Calculated properties

When a (001)-oriented surface of Be(H<sub>2</sub>PO<sub>2</sub>)<sub>2</sub> (space group P4<sub>1</sub>2<sub>1</sub>2) (H-terminated, with P beneath, from the bulk band edges) is calculated with r2SCAN+rVV10, the surface electron affinity (EA) is 0.11 eV.
When a (31-1)-oriented surface of Pb<sub>2</sub>(SO<sub>4</sub>)F<sub>2</sub> (space group C2/c) (PbO<sub>3</sub>F-terminated, with S beneath, from the bulk band edges) is calculated with DFT-HSE06, the surface electron affinity (EA) is 1.86 eV.
When a (110)-oriented surface of Sn<sub>2</sub>OFBr (space group Cmme) (5.1 Å thick film) is calculated with DFT-PBEsol, the surface electron affinity (EA) is 2.84 eV.
We ran DFT-HSE06 on the (221) surface of CuWO4 (space group P-1) (ending in half a plane of O over half a plane of O and CuO, from the bulk band edges) and found that its surface electron affinity (EA) is 4.77 eV.
When a (101)-oriented surface of Ba<sub>2</sub>Sc<sub>2</sub>(B<sub>2</sub>O<sub>5</sub>)(BO<sub>3</sub>)<sub>2</sub> (space group C2/c) (terminated by half a plane of ScO<sub>2</sub>, with BO beneath, from the bulk band edges) is calculated with DFT-HSE06, the surface electron affinity (EA) is 1.62 eV.
We ran DFT-r2SCAN on a (10-10)-oriented surface of calcium iridium phosphide (CaIr<sub>2</sub>P<sub>2</sub>) (space group P3<sub>2</sub>21) (P-terminated, with Ir beneath, from the bulk band edges) and found that its surface electron affinity (EA) is 4.37 eV.
When a (11-20)-oriented surface of Ga<sub>3</sub>BN<sub>2</sub>P<sub>2</sub> (space group P3m1) (8.3 Å thick film) is calculated with DFT-HSE06, the surface electron affinity (EA) is 3.85 eV.
We ran DFT-HSE06 on a (01-12)-oriented surface of cadmium sulfide (CdS) (space group R3m) (terminated by half a plane of Cd, with S beneath, from the bulk band edges) and found that its surface electron affinity (EA) is 4.71 eV. In the lab, CdS (P63mc) shows a surface electron affinity of 4.5 eV (n-type).